Computed values

CaNi7O14 (#147)
functional: r2SCAN+U+rVV10
theoretical E_gap: 0.8 eV